* LaBi₂RuO₈ in Cmmm: r²SCAN mean atoms-in-molecules (AIM) charge on La 2.21 e, mean atoms-in-molecules (AIM) charge on Bi 2.04 e, mean atoms-in-molecules (AIM) charge on Ru 2.29 e, mean atoms-in-molecules (AIM) charge on O -1.07 e
* MgVRhIr in P4mm: r²SCAN minimum vanadium–iridium bond distance d_min 2.58 Å, minimum vanadium–rhodium bond distance d_min 2.59 Å, minimum magnesium–rhodium bond distance d_min 2.73 Å
* SrTaTeO₆ in P-31c: r²SCAN free-carrier plasma energy without interband screening 1.49 eV, lowest principal unscreened plasma frequency 0.36 eV, first (lowest) plasmon energy 0.77 eV, interband transition threshold 2.26 eV, width of the transparency window above the plasmon 1.48 eV, solar absorptance at zero transmittance 83 %
* VRh₄Zn₂Ge in P4/mmm: r²SCAN shear modulus of elasticity 75.9 GPa, Young's modulus 203 GPa, Poisson's ratio (μ) 0.34, crystal density 10.3 g/cc, K 212 GPa, elastic anisotropy (universal index) 0.41
* EuMnFeCmO6 in F-43m: r2SCAN+U local magnetic moment on Eu -6.59 Bohr magnetons, local magnetic moment on Mn 2.66 Bohr magnetons, local magnetic moment on Fe 3.79 Bohr magnetons, Cm local moment m_Cm 6.70 Bohr magnetons, local magnetic moment on O 0.10 Bohr magnetons
* MnNi₂Al in P4/mmm: r²SCAN (remark: without LO-TO splitting) maximum zone-center phonon frequency (no LO-TO splitting) 341 cm^-1
* γ-Ge₂SiN₄, +1% biaxial strain in the (111) plane: DFT-LDA computed bandgap energy 1.51 eV
* Ag₃Mg₂SbO₆ in P3₁12: r²SCAN C11 194 GPa, C12 59.8 GPa, C13 62.1 GPa, C33 396 GPa, C44 12.0 GPa, C15 0.2 GPa